DFT results

Q: What does r2SCAN+rVV10 give for rhombohedral PuIBrF (space group R3m, no. 160)?
A: The net magnetic moment is 5.0 μB/formula unit.

Q: What does PBE0 give for α-Y2TiO5?
A: The net magnetic moment is 0.00 μB/formula unit.

Task: estimate the r2SCAN+rVV10 result for orthorhombic Ba2CaBi2 (space group Cmc21, no. 36).
Answer: net magnetic moment 0.00 μB/formula unit

Q: What does OFR2 give for tetragonal FeCo3Zn4 (space group P4/mmm, no. 123) (remark: another spin order may be lower)?
A: The net magnetic moment is 6.15 μB/formula unit.

Task: estimate the r²SCAN result for CaCl2-type PtO2.
Answer: net magnetic moment 0.00 μB/formula unit

Q: What does r²SCAN give for rhombohedral Cs2NiW3O12 (space group R32, no. 155)?
A: The net magnetic moment is 0.00 μB/formula unit.

Q: What does r²SCAN give for monoclinic Ce2NiGe6 (space group C2/m, no. 12)?
A: The net magnetic moment is 0.00 μB/formula unit.

Q: What does r2SCAN+rVV10 give for BiSbPo (space group P3m1)?
A: The net magnetic moment is 0.00 μB/formula unit.